[GGA-PBEsol] Al4 Ba1 Se4 Sr1 Te4 [C222]: calculated band gap = 2.01 eV
[r²SCAN] La2 O11 Te4 [C2/c]: nearest neighbours (Te–O) = 1.84 Å, nearest neighbours (La–O) = 2.41 Å